Simulation summary

- orthorhombic CaTiO3(0 0 1) slab: the study of adsorption in HSE06+D4 (starting from r²SCAN's structures) HSE06-D4 adsorption energy of CO -0.36 eV
- orthorhombic LaOS [Cmce, No. 64], 300 K: DFT (r2SCAN) lattice thermal conductivity along the a axis 3.6 W/(m·K), κ_ph ∥ b 6.9 W/(m·K), lattice part of the thermal conductivity along c 6.9 W/(m·K)
- Ca2AgAl3 [P63/mmc]: DFT (r2SCAN) lightness in the CIE L*a*b* color space 81, a* (CIELAB colour) -1, b* value -2, CIELAB chroma C* 2
- rhombohedral Rb4NaF6 [R-3c, No. 167]: DFT (r2SCAN) heat of formation -2.61 eV per atom
- orthorhombic TiV2Ru [Immm, No. 71]: DFT (r2SCAN) shortest Ti–Ru distance 2.56 Å, shortest V–V distance 2.57 Å
- KBa2PaS5 [Immm]: hybrid DFT (HSE06) calculated band gap 2.47 eV
- monoclinic AsS2 [P2_1, No. 4], Cl-on-S substitution (ClS), 2a position (0.32, 0.51, 0.44), optimal growth conditions for forming this defect: r²SCAN+rVV10 with HSE06 band edges midgap formation energy 0.99 eV
- rhombohedral Ba3Cr(BO3)3 [R-3, No. 148]: r²SCAN+U Curie–Weiss temperature 5.2 K
- orthorhombic ordered CdTe0.25Se0.75 [Pmm2, No. 25], H interstitial (H_i), at the chemical potential limit most favorable to the defect: r²SCAN+rVV10 with HSE06 band edges (remark: further charges may be stable) formation energy (charge +1, Fermi level at VBM) 0.93 eV, formation energy (charge -1, Fermi level at VBM) 3.27 eV
- tetragonal Sr4PtTi3O12 [P4/m, No. 83]: DFT (r2SCAN) V_zz at the Sr nucleus 2.25 ×10²¹ V/m², asymmetry parameter of the electric field gradient at Sr 0.69, modulus of the strontium nuclear quadrupole coupling e²Qq/h 16.6 MHz, highest ν_NQR(Sr) 2.66 MHz
- amorphous Mo52Zr36Co12: DFT (r2SCAN) (remark: a learned potential made the glass) density ρ 8.386 g/cm³, mean coordination number (MCN) 12.677, bond length (mean) 2.966 Å, ΔE_form 0.148 eV per atom
- rhombohedral CaPd4AuSn2 [R-3m, No. 166]: DFT (r2SCAN) Pd 4d electron count per atom (filled states) 9.5, DOS-weighted average of E − E_F over occupied Pd 4d states -3.06 eV, Au 5d electron count per atom (filled states) 9.7, DOS-weighted average of E − E_F over occupied Au 5d states -4.47 eV, Sn 5s electron count per atom (filled states) 1.5, DOS-weighted average of E − E_F over occupied Sn 5s states -7.91 eV
- orthorhombic Mg2GeO4 [Imma, No. 74], Al-on-Mg substitution (AlMg), 4c site (0.25, 0.25, 0.25), most favorable growth conditions for this defect: r²SCAN with HSE06 band edges (remark: further charges may be stable) formation energy (charge +1, Fermi level at VBM) -3.47 eV, formation energy (charge -1, Fermi level at VBM) 6.53 eV
- trigonal CsYMnBr6 [P312, No. 149]: DFT-PBEsol lowest q = 0 optical phonon frequency ν_opt (minus sign if imaginary) 30.27 cm⁻¹
- hexagonal SrHfO3 [P6_3/mmc, No. 194]: DFT (r2SCAN) m_e* 0.58 m0
- orthorhombic ScAlP2 [Pmm2, No. 25]: r²SCAN+rVV10 heat of formation -1.17 eV per atom
- Na3WN3 [Cc]: hybrid DFT (HSE06) a-axis lattice thermal conductivity at room temperature (BTE, HSE06) 1.46 W/(m·K), lattice contribution to the thermal conductivity along b at room temperature (Boltzmann transport, HSE06 hybrid functional) 1.12 W/(m·K), HSE06 lattice thermal conductivity κ_lat in the c direction at room temperature from the phonon Boltzmann equation 1.53 W/(m·K), phonon mean free path at 50% cumulative lattice thermal conductivity at room temperature (BTE, HSE06) 16.2 nm, average isotopically pure lattice thermal conductivity at room temperature (BTE, HSE06) 1.41 W/(m·K), proportion of heat-carrying phonon scattering due to 4-phonon interactions at room temperature (Peierls-Boltzmann equation, HSE06 hybrid functional) 17.4 %
- tetragonal K2RaNb2O7 [I4/mmm, No. 139]: DFT (r2SCAN) effective mass of electrons in the (001) plane 0.33 m0
- monoclinic Pd5Zn [C2/m, No. 12]: DFT (r2SCAN) imaginary part of the dielectric constant due to interband transitions at 3 eV 9.8, imaginary part of the dielectric constant due to interband transitions at 5 eV 5.4
- SrLaAu2 [Fm-3m]: DFT (r2SCAN) imaginary part of the dielectric constant due to interband transitions at 0.5 eV 81, imaginary part of the dielectric constant due to interband transitions at 0.75 eV 28, imaginary part of the dielectric constant due to interband transitions at 1 eV 13, imaginary part of the dielectric constant due to interband transitions at 1.25 eV 11, imaginary part of the dielectric constant due to interband transitions at 1.5 eV 11, imaginary part of the dielectric constant due to interband transitions at 2 eV 7.2
- MgSnAsP [Cc]: r²SCAN+rVV10 hole band mass in a direction inclined at 5° to [001] 0.27 m0, hole mass along the b-axis 0.69 m0, m* of holes at 5° from the normal to (100) 1.4 m0
- rhombohedral WTe3O12 [R-3, No. 148]: Slack's formula on r²SCAN+rVV10's elastic constants κ_lat at room temperature from Slack's equation 38.4 W/(m·K)
- monoclinic Ba2Ag5BiSe3S3 [Cm, No. 8]: DFT (r2SCAN) avg. distance from S to its 5 NNs 2.821 Å, avg. distance from Se to its 5 NNs 2.874 Å
- cubic ZrNbW4 [F-43m, No. 216]: DFT (r2SCAN) volume 18.0 A^3/atom